DFT results

With r2SCAN+rVV10, we obtain for CsPrHgSe3 in Cmcm (remark: without LO-TO splitting) a highest phonon wavenumber at q = 0 (without LO–TO splitting) of 189 cm^-1.
Calculations on Ba2MgPd2Al in Ibam with r2SCAN+rVV10 yield a spectral width of the indefinite-permittivity range of 0.00 eV and an interband ε2 averaged over 800–2500 nm of 33.
Calculations on a Ge-on-Si antisite in GeSiSe3 in C2/m (optimal growth conditions for forming the defect) with r2SCAN+rVV10 with HSE06 band edges yield an E_f(q = +1, EF = E_VBM) of 0.29 eV, an E_f(q = 0, EF = E_VBM) of -0.09 eV, an E_f(q = -1, EF = E_VBM) of 1.34 eV and an E_f(q = -2, EF = E_VBM) of 2.14 eV.
With r2SCAN+rVV10, we obtain for Ag8BiTe6 in R-3 an Ag 4d PDOS per atom integrated over occupied states of 9.9, an Ag 4d-band center vs. EF (occupied states) of -4.26 eV, a Bi 6s PDOS per atom integrated over occupied states of 2.0, a Bi 6s-band center vs. EF (occupied states) of -10.72 eV, a Bi 6p PDOS per atom integrated over occupied states of 2.6 and a Te 5s PDOS per atom integrated over occupied states of 1.9.
Calculations on holes in potassium diuranate (K2U2O7) in P21/c with HSE06 + SOC yield a S at carrier concentration 1e+18 cm⁻³ and T = 300 K of 646 μV/K, a S at carrier concentration 1e+19 cm⁻³ and T = 300 K of 448 μV/K, a S at carrier concentration 1e+20 cm⁻³ and T = 300 K of 254 μV/K and a S at carrier concentration 1e+21 cm⁻³ and T = 300 K of 89 μV/K.
Calculations on CaBi in P4/mmm with r2SCAN+D3(BJ) yield a volume per atom of 29.9 Å³/atom.
With MACE-MPA-0 (machine-learned potential), we obtain for Y5RuCu4 in P4/mmm a volume per atom of 21.1 Å³/atom.
With r2SCAN+rVV10, we obtain for La4Te2S3 in Cmce an EFG Vzz (Te) of 7.72 ×10²¹ V/m² and an asymmetry parameter η of the Te EFG tensor of 0.66.
Calculations on Sr2HgI4 in R-3m (lattice parameters set to Ca2HgI4 values) with DD-r2SCANH yield a calculated E_gap of 4.53 eV.
Calculations on PoSe2 in R-3m with rev-vdW-DF2 yield a volume per atom of 29.3 Å³/atom.
With r2SCAN+U, we obtain for MnTiTaO6 in P42nm an average net Bader charge per Mn atom of 1.90 e, an average net Bader charge per Ti atom of 2.41 e, an average net Bader charge per Ta atom of 3.04 e and an average net Bader charge per O atom of -1.23 e.
With r2SCAN + SOC, we obtain for Cs2Ru(NO)Cl5·2H2O in P21/c a spin-orbit-induced spin splitting in the valence band of 0.00 meV, a VB spin-splitting coefficient α of 0.00 eV Å, a spin splitting ΔCB of 0.00 meV and a spin-splitting strength α in the conduction band of 0.00 eV Å.
With Stillinger-Weber (force field), we obtain for Cd2Zn3Se3Te2 in R3m (biaxially strained by -0.5% in the (11-20) plane) a volume per atom of 26.6 Å³/atom.
With DFT (r2SCAN), we obtain for SrLa2Si2 in P4/mbm a lightness in the CIE L*a*b* color space of 74, an a* of 3, a b* of 0.00 and a CIELAB chroma C* of 3.
Calculations on ZrTa2C3(011) in Immm (top layer a half-occupied layer of Zr, then C) with DFT (r2SCAN) yield a change in distance of the outermost Zr atoms from the slab midplane on relaxation of -0.10 Å.
With DFT (r2SCAN), we obtain for La2Au4InGe3 in P-4m2 a real permittivity ε′ at 633 nm of -1.1 and an imaginary dielectric function ε2(633 nm) of 23.